## Pb2TcO4 (space group I4/mmm)
r²SCAN results
density: 9.717 g cm⁻³
mean nearest-neighbour (NN) spacing: 2.131 Å
unit cell dimension a: 3.856 Å
mean distance between the lead site and the 9 closest atoms: 2.737 Å

## HfPd5Si (space group #123)
r²SCAN results
optical dielectric constant (real part, 633 nm): 17
imaginary part of the relative permittivity at 633 nm: 31

## Cs2BaZn3F12 (space group #166)
r²SCAN results
Drude plasma frequency: 1.07 eV
rms band velocity at the Fermi level: 1.76 ×10⁵ m/s
ρλ: 78.6 ×10⁻¹⁶ Ω m²
ħω_p,min: 0.16 eV
largest principal plasma frequency: 1.31 eV
electrical resistivity times electron mean free path (ρ·λ) for transport along the best axis: 52.8 ×10⁻¹⁶ Ω m²

## CaCe2ZrO6 (space group #148)
HISS results
volume per atom: 14.8 Å³/atom

## Ag2AuSiTe4 (space group #121)
r2SCAN+rVV10 results
g(E_F): 0.64 per eV per atom

## germanium monoxide (space group #87)
r2SCAN+rVV10 results
remark: elastically unstable
elastic tensor component C16: 0.5 GPa

## GaBP2 (space group P-4m2)
PET-OMat-S (machine-learned potential) results
second-order elastic constant C44: 92.01 GPa
Poisson's ratio (Voigt–Reuss–Hill average): 0.221
Vickers hardness H_V from an empirical formula: 11.41 GPa
polycrystalline longitudinal sound velocity: 7.535 km s⁻¹
transverse acoustic velocity v_T in polycrystalline form: 4.509 km s⁻¹
elastic-constant Debye temperature T_D: 590.6 K

## SrRh2O6 (space group P-31m)
r²SCAN results
CBM effective mass: 3.00 m₀

## YbC6 (space group #194)
r²SCAN results
modulus of rigidity: 117 GPa
E: 289 GPa

## YMnInS3 (space group #62)
HSE06 results
calculated VBM–CBM gap: 1.80 eV

## FrNiPS4 (space group #140)
r2SCAN+rVV10 results
m_h* (ab plane): 31 m₀
m_h* (∥ c): 1.9 m₀

## bismuth selenobromide (space group #186), 2D sheet, 3 layers
r2SCAN-L results
remark: doubtful
surface EA: 5.41 eV

## WMo3 (space group #65)
PET-MAD-S 1.6 (machine-learned potential) results
E_f: 0.00 eV atom⁻¹

## Ba(PF6)2 (space group P1)
r2SCAN+rVV10 results
dE_g/dP: 79.9 meV/GPa
calculated volumetric deformation potential of the energy gap: -1.61 eV
calculated slope of the minimum direct gap vs. ln(V/V_0): -1.91 eV
bulk modulus: 20.2 GPa

## a-Si0.89Ca0.11O0.598N0.861
r2SCAN+rVV10 results
remark: a learned potential made the glass
high-frequency relative permittivity (ε_∞): 3.38
ε_s: 8.18

## SrHfSnS5 (space group C2/c)
r²SCAN results
density: 4.41 g cm⁻³
energy above the convex hull of competing phases: 55 meV per atom
cohesive energy: 4.71 eV atom⁻¹

## SrNi2Al3 (space group #63)
r²SCAN results
bulk modulus B_0: 91 GPa

## YbFe2Si2 (space group #139)
r²SCAN results
ρλ product along the least favorable axis: 15.3 ×10⁻¹⁶ Ω m²
degree of spin polarization of the current: 52 %

## 2H β-copper(I) thiocyanate(11-20) slab, CuSCN-terminated, with CuSCN beneath, from the bulk band edges
HSE06 results
surface EA: 2.34 eV

## SrNb2O4 (space group #57)
r²SCAN results
CBM effective mass: 0.98 m₀

## LaPdGaAl2 (space group #44)
r²SCAN results
ε_2 at 3 eV excluding the intraband (Drude) term: 13
ε_2 at 5 eV excluding the intraband (Drude) term: 8.6

## Sc2MgO (space group #160)
r²SCAN results
R at λ = 450 nm: 49 %
R at λ = 550 nm: 54 %
R at λ = 633 nm: 56 %
R at λ = 650 nm: 58 %

## tetragonal MoO2(100)/monoclinic MgV2O6(001) stack, fit 2
r2SCAN+rVV10 results
shortest interfacial contact distance: 1.86 Å
interfacial dipole shift: 0.953 eV

## SmCuPb (space group #186), conduction electrons
r2SCAN with spin–orbit coupling results
remark: The undoped crystal's own electrons and holes change the coefficient by 10 μV/K or more up to 10²¹ per cm³ at 300 K, up to 10²¹ at 600 K and up to 10²¹ at 900 K, and the second set's often at heavier doping and lower temperature too. Those values hang on the overlap, and on giving electrons and holes the same relaxation time. r2SCAN can close a real gap. In the DFT code and without spin-orbit coupling, HSE06 gives these bands no gap
thermopower S with 1e+18 carriers/cm³ at 300 K: -20 μV/K
thermopower S with 1e+19 carriers/cm³ at 300 K: -20 μV/K
thermopower S with 1e+20 carriers/cm³ at 300 K: -21 μV/K
thermopower S with 1e+21 carriers/cm³ at 300 K: -21 μV/K